## barium ditelluride (I4/mcm), mobile electrons
HSE06 with spin–orbit coupling results
thermopower S with 1e+18 carriers/cm³ at 600 K: -675 μV K⁻¹
thermopower S with 1e+19 carriers/cm³ at 600 K: -477 μV K⁻¹
thermopower S with 1e+20 carriers/cm³ at 600 K: -286 μV K⁻¹
thermopower S with 1e+21 carriers/cm³ at 600 K: -130 μV K⁻¹

## Ge2 S1 Se3 (Cm), mobile electrons
r2SCAN with spin–orbit coupling results
thermopower S with 1e+18 carriers/cm³ at 600 K: -503 μV K⁻¹
thermopower S with 1e+19 carriers/cm³ at 600 K: -307 μV K⁻¹
thermopower S with 1e+20 carriers/cm³ at 600 K: -132 μV K⁻¹
thermopower S with 1e+21 carriers/cm³ at 600 K: -55 μV K⁻¹

## Ge1 N5 Ta1 Y2 (Cmc2₁), mobile electrons
HSE06 with spin–orbit coupling results
thermopower S with 1e+18 carriers/cm³ at 600 K: -497 μV K⁻¹
thermopower S with 1e+19 carriers/cm³ at 600 K: -302 μV K⁻¹
thermopower S with 1e+20 carriers/cm³ at 600 K: -130 μV K⁻¹

## Cu2 Hg1 S2 Se2 Sn1 (Fmm2), free holes
HSE06 with spin–orbit coupling results
thermopower S with 1e+18 carriers/cm³ at 600 K: 589 μV K⁻¹
thermopower S with 1e+19 carriers/cm³ at 600 K: 445 μV K⁻¹
thermopower S with 1e+20 carriers/cm³ at 600 K: 258 μV K⁻¹
thermopower S with 1e+21 carriers/cm³ at 600 K: 108 μV K⁻¹

## Cd1 Se4 Zn3 (P-43m), mobile electrons
r2SCAN with spin–orbit coupling results
thermopower S with 1e+18 carriers/cm³ at 600 K: -316 μV K⁻¹
thermopower S with 1e+19 carriers/cm³ at 600 K: -140 μV K⁻¹
thermopower S with 1e+20 carriers/cm³ at 600 K: -43 μV K⁻¹

## Be1 Sb2 Sn1 (I-42d), free holes
HSE06 with spin–orbit coupling results
thermopower S with 1e+18 carriers/cm³ at 600 K: 302 μV K⁻¹
thermopower S with 1e+19 carriers/cm³ at 600 K: 282 μV K⁻¹
thermopower S with 1e+20 carriers/cm³ at 600 K: 125 μV K⁻¹

## C6H6BrCdNO3 (P-1), holes
r2SCAN with spin–orbit coupling results
remark: The holes are so heavy that they may hop rather than move in bands, which the calculation assumes
thermopower S with 1e+18 carriers/cm³ at 600 K: 781 μV K⁻¹
thermopower S with 1e+19 carriers/cm³ at 600 K: 582 μV K⁻¹
thermopower S with 1e+20 carriers/cm³ at 600 K: 384 μV K⁻¹
thermopower S with 1e+21 carriers/cm³ at 600 K: 184 μV K⁻¹

## pseudobrookite Ga₂TiO₅, mobile electrons
HSE06 with spin–orbit coupling results
thermopower S with 1e+18 carriers/cm³ at 600 K: -654 μV K⁻¹
thermopower S with 1e+19 carriers/cm³ at 600 K: -457 μV K⁻¹
thermopower S with 1e+20 carriers/cm³ at 600 K: -266 μV K⁻¹
thermopower S with 1e+21 carriers/cm³ at 600 K: -123 μV K⁻¹

## In1 La2 O6 Y1 (P2₁/c), free holes
r2SCAN with spin–orbit coupling results
thermopower S with 1e+18 carriers/cm³ at 600 K: 769 μV K⁻¹
thermopower S with 1e+19 carriers/cm³ at 600 K: 571 μV K⁻¹
thermopower S with 1e+20 carriers/cm³ at 600 K: 375 μV K⁻¹
thermopower S with 1e+21 carriers/cm³ at 600 K: 190 μV K⁻¹

## Pt2 S3 Se1 (C2/m), free holes
r2SCAN with spin–orbit coupling results
remark: The undoped crystal's own electrons and holes change the coefficient by 10 μV/K or more up to 10¹⁹ per cm³ at 900 K, and the second set's often at heavier doping and lower temperature too. Those values, of which some even have their sign reversed, hang on the gap, and on giving electrons and holes the same relaxation time. r2SCAN usually makes a gap too narrow. HSE06 gives these bands a gap of 1.45 eV
thermopower S with 1e+18 carriers/cm³ at 600 K: 744 μV K⁻¹
thermopower S with 1e+19 carriers/cm³ at 600 K: 550 μV K⁻¹
thermopower S with 1e+20 carriers/cm³ at 600 K: 352 μV K⁻¹
thermopower S with 1e+21 carriers/cm³ at 600 K: 158 μV K⁻¹

## γ-tellurium dioxide (P2₁2₁2₁), free holes
HSE06 with spin–orbit coupling results
thermopower S with 1e+18 carriers/cm³ at 600 K: 755 μV K⁻¹
thermopower S with 1e+19 carriers/cm³ at 600 K: 557 μV K⁻¹
thermopower S with 1e+20 carriers/cm³ at 600 K: 359 μV K⁻¹
thermopower S with 1e+21 carriers/cm³ at 600 K: 165 μV K⁻¹

## M-niobium pentoxide, free holes
HSE06 with spin–orbit coupling results
remark: The holes are so heavy that they may hop rather than move in bands, which the calculation assumes
thermopower S with 1e+18 carriers/cm³ at 600 K: 804 μV K⁻¹
thermopower S with 1e+19 carriers/cm³ at 600 K: 605 μV K⁻¹
thermopower S with 1e+20 carriers/cm³ at 600 K: 407 μV K⁻¹
thermopower S with 1e+21 carriers/cm³ at 600 K: 207 μV K⁻¹

## orthorhombic CaZrO3 (Pnma), electrons
HSE06 with spin–orbit coupling results
thermopower S with 1e+18 carriers/cm³ at 600 K: -626 μV K⁻¹
thermopower S with 1e+19 carriers/cm³ at 600 K: -430 μV K⁻¹
thermopower S with 1e+20 carriers/cm³ at 600 K: -253 μV K⁻¹
thermopower S with 1e+21 carriers/cm³ at 600 K: -137 μV K⁻¹

## Hg1 Se2 Zn1 (Pmn2₁), free holes
r2SCAN with spin–orbit coupling results
remark: The undoped crystal's own electrons and holes change the coefficient by 10 μV/K or more up to 10¹⁹ per cm³ at 600 K and up to 10¹⁹ at 900 K, and the second set's often at heavier doping and lower temperature too. Those values, of which some even have their sign reversed, hang on the gap, and on giving electrons and holes the same relaxation time. r2SCAN usually makes a gap too narrow
thermopower S with 1e+19 carriers/cm³ at 600 K: 371 μV K⁻¹
thermopower S with 1e+20 carriers/cm³ at 600 K: 199 μV K⁻¹
thermopower S with 1e+21 carriers/cm³ at 600 K: 72 μV K⁻¹

## Mg1 Te3 Zn2 (Cc), free holes
HSE06 with spin–orbit coupling results
thermopower S with 1e+18 carriers/cm³ at 600 K: 576 μV K⁻¹
thermopower S with 1e+19 carriers/cm³ at 600 K: 378 μV K⁻¹
thermopower S with 1e+20 carriers/cm³ at 600 K: 192 μV K⁻¹
thermopower S with 1e+21 carriers/cm³ at 600 K: 61 μV K⁻¹

## Sr2BiAlS5 (Cmc21), holes
r2SCAN with spin–orbit coupling results
thermopower S with 1e+18 carriers/cm³ at 600 K: 693 μV K⁻¹
thermopower S with 1e+19 carriers/cm³ at 600 K: 495 μV K⁻¹
thermopower S with 1e+20 carriers/cm³ at 600 K: 299 μV K⁻¹
thermopower S with 1e+21 carriers/cm³ at 600 K: 115 μV K⁻¹

## yttrium fluoride (Cmcm), free holes
HSE06 with spin–orbit coupling results
thermopower S with 1e+18 carriers/cm³ at 600 K: 860 μV K⁻¹
thermopower S with 1e+19 carriers/cm³ at 600 K: 662 μV K⁻¹
thermopower S with 1e+20 carriers/cm³ at 600 K: 464 μV K⁻¹
thermopower S with 1e+21 carriers/cm³ at 600 K: 272 μV K⁻¹

## two-layer pseudowollastonite (calcium metasilicate), mobile electrons
HSE06 with spin–orbit coupling results
thermopower S with 1e+18 carriers/cm³ at 600 K: -488 μV K⁻¹
thermopower S with 1e+19 carriers/cm³ at 600 K: -292 μV K⁻¹
thermopower S with 1e+20 carriers/cm³ at 600 K: -119 μV K⁻¹

## N3 Sr2 W1 (P-1), free holes
r2SCAN with spin–orbit coupling results
remark: The undoped crystal's own electrons and holes change the coefficient by 10 μV/K or more up to 10¹⁹ per cm³ at 900 K, and the second set's often at heavier doping and lower temperature too. Those values, of which some even have their sign reversed, hang on the gap, and on giving electrons and holes the same relaxation time. r2SCAN usually makes a gap too narrow. HSE06 gives these bands a gap of 1.71 eV
thermopower S with 1e+18 carriers/cm³ at 600 K: 769 μV K⁻¹
thermopower S with 1e+19 carriers/cm³ at 600 K: 571 μV K⁻¹
thermopower S with 1e+20 carriers/cm³ at 600 K: 372 μV K⁻¹
thermopower S with 1e+21 carriers/cm³ at 600 K: 170 μV K⁻¹

## Bi1 O4 Sc1 (Cmmm), free holes
r2SCAN with spin–orbit coupling results
remark: The undoped crystal's own electrons and holes change the coefficient by 10 μV/K or more up to 10¹⁹ per cm³ at 900 K, and the second set's often at heavier doping and lower temperature too. Those values, of which some even have their sign reversed, hang on the gap, and on giving electrons and holes the same relaxation time. r2SCAN usually makes a gap too narrow. HSE06 gives these bands a gap of 1.80 eV
thermopower S with 1e+18 carriers/cm³ at 600 K: 653 μV K⁻¹
thermopower S with 1e+19 carriers/cm³ at 600 K: 461 μV K⁻¹
thermopower S with 1e+20 carriers/cm³ at 600 K: 268 μV K⁻¹
thermopower S with 1e+21 carriers/cm³ at 600 K: 107 μV K⁻¹

## LiSr3SbO6 (R-3c), holes
r2SCAN with spin–orbit coupling results
thermopower S with 1e+18 carriers/cm³ at 600 K: 784 μV K⁻¹
thermopower S with 1e+19 carriers/cm³ at 600 K: 586 μV K⁻¹
thermopower S with 1e+20 carriers/cm³ at 600 K: 388 μV K⁻¹
thermopower S with 1e+21 carriers/cm³ at 600 K: 196 μV K⁻¹

## F13 Sb4 Tl1 (I-4), free holes
r2SCAN with spin–orbit coupling results
remark: The holes are so heavy that they may hop rather than move in bands, which the calculation assumes
thermopower S with 1e+18 carriers/cm³ at 600 K: 764 μV K⁻¹
thermopower S with 1e+19 carriers/cm³ at 600 K: 566 μV K⁻¹
thermopower S with 1e+20 carriers/cm³ at 600 K: 367 μV K⁻¹
thermopower S with 1e+21 carriers/cm³ at 600 K: 166 μV K⁻¹

## Au2 F6 Pd1 (P-1), free holes
HSE06 with spin–orbit coupling results
remark: The holes are so heavy that they may hop rather than move in bands, which the calculation assumes
thermopower S with 1e+18 carriers/cm³ at 600 K: 807 μV K⁻¹
thermopower S with 1e+19 carriers/cm³ at 600 K: 609 μV K⁻¹
thermopower S with 1e+20 carriers/cm³ at 600 K: 411 μV K⁻¹
thermopower S with 1e+21 carriers/cm³ at 600 K: 213 μV K⁻¹

## Ba2 Cd1 O6 U1 (Fm-3m), mobile electrons
HSE06 with spin–orbit coupling results
remark: The electrons are so heavy that they may hop rather than move in bands, which the calculation assumes
thermopower S with 1e+18 carriers/cm³ at 600 K: -811 μV K⁻¹
thermopower S with 1e+19 carriers/cm³ at 600 K: -613 μV K⁻¹
thermopower S with 1e+20 carriers/cm³ at 600 K: -414 μV K⁻¹
thermopower S with 1e+21 carriers/cm³ at 600 K: -209 μV K⁻¹

## N1 Sb1 Sr4 Te1 (Cmcm), mobile electrons
r2SCAN with spin–orbit coupling results
remark: The undoped crystal's own electrons and holes change the coefficient by 10 μV/K or more up to 10¹⁸ per cm³ at 900 K, and the second set's often at heavier doping and lower temperature too. Those values hang on the gap, and on giving electrons and holes the same relaxation time. r2SCAN usually makes a gap too narrow. HSE06 gives these bands a gap of 1.09 eV
thermopower S with 1e+18 carriers/cm³ at 600 K: -455 μV K⁻¹
thermopower S with 1e+19 carriers/cm³ at 600 K: -263 μV K⁻¹
thermopower S with 1e+20 carriers/cm³ at 600 K: -102 μV K⁻¹

## perovskite LiNiH₃, mobile electrons
r2SCAN with spin–orbit coupling results
remark: The undoped crystal's own electrons and holes change the coefficient by 10 μV/K or more up to 10²¹ per cm³ at 300 K, up to 10²¹ at 600 K and up to 10²¹ at 900 K, and the second set's often at heavier doping and lower temperature too. Those values hang on the overlap, and on giving electrons and holes the same relaxation time. r2SCAN can close a real gap. HSE06 gives these bands no gap
thermopower S with 1e+18 carriers/cm³ at 600 K: -4 μV K⁻¹
thermopower S with 1e+19 carriers/cm³ at 600 K: -4 μV K⁻¹
thermopower S with 1e+20 carriers/cm³ at 600 K: -4 μV K⁻¹
thermopower S with 1e+21 carriers/cm³ at 600 K: -3 μV K⁻¹

## Fe(C4H4N8)(SCN)2·2H2O (P-1), holes
r2SCAN with spin–orbit coupling results
remark: The undoped crystal's own electrons and holes change the coefficient by 10 μV/K or more up to 10¹⁹ per cm³ at 600 K and up to 10²⁰ at 900 K, and the second set's often at heavier doping and lower temperature too. Those values hang on the gap, and on giving electrons and holes the same relaxation time. r2SCAN usually makes a gap too narrow; The holes are so heavy that they may hop rather than move in bands, which the calculation assumes
thermopower S with 1e+18 carriers/cm³ at 600 K: 110 μV K⁻¹
thermopower S with 1e+19 carriers/cm³ at 600 K: 490 μV K⁻¹
thermopower S with 1e+20 carriers/cm³ at 600 K: 371 μV K⁻¹
thermopower S with 1e+21 carriers/cm³ at 600 K: 167 μV K⁻¹

## S1 Se5 Sr6 (C2/m), free holes
HSE06 with spin–orbit coupling results
thermopower S with 1e+18 carriers/cm³ at 600 K: 597 μV K⁻¹
thermopower S with 1e+19 carriers/cm³ at 600 K: 400 μV K⁻¹
thermopower S with 1e+20 carriers/cm³ at 600 K: 211 μV K⁻¹
thermopower S with 1e+21 carriers/cm³ at 600 K: 77 μV K⁻¹

## Sr3Si2As4 (C2/c), holes
HSE06 with spin–orbit coupling results
thermopower S with 1e+18 carriers/cm³ at 600 K: 639 μV K⁻¹
thermopower S with 1e+19 carriers/cm³ at 600 K: 443 μV K⁻¹
thermopower S with 1e+20 carriers/cm³ at 600 K: 258 μV K⁻¹
thermopower S with 1e+21 carriers/cm³ at 600 K: 96 μV K⁻¹

## In1 Sc1 Se2 (R-3m), free holes
r2SCAN with spin–orbit coupling results
remark: The undoped crystal's own electrons and holes change the coefficient by 10 μV/K or more up to 10¹⁹ per cm³ at 600 K and up to 10¹⁹ at 900 K, and the second set's often at heavier doping and lower temperature too. Those values hang on the gap, and on giving electrons and holes the same relaxation time. r2SCAN usually makes a gap too narrow. HSE06 gives these bands a gap of 0.44 eV
thermopower S with 1e+18 carriers/cm³ at 600 K: 135 μV K⁻¹
thermopower S with 1e+19 carriers/cm³ at 600 K: 175 μV K⁻¹
thermopower S with 1e+20 carriers/cm³ at 600 K: 74 μV K⁻¹

## Bi2 Ge3 O9 (P6₃/m), free holes
HSE06 with spin–orbit coupling results
thermopower S with 1e+18 carriers/cm³ at 600 K: 646 μV K⁻¹
thermopower S with 1e+19 carriers/cm³ at 600 K: 448 μV K⁻¹
thermopower S with 1e+20 carriers/cm³ at 600 K: 255 μV K⁻¹
thermopower S with 1e+21 carriers/cm³ at 600 K: 93 μV K⁻¹

## indium niobate (Pnc2), free holes
r2SCAN with spin–orbit coupling results
thermopower S with 1e+18 carriers/cm³ at 600 K: 766 μV K⁻¹
thermopower S with 1e+19 carriers/cm³ at 600 K: 568 μV K⁻¹
thermopower S with 1e+20 carriers/cm³ at 600 K: 370 μV K⁻¹
thermopower S with 1e+21 carriers/cm³ at 600 K: 180 μV K⁻¹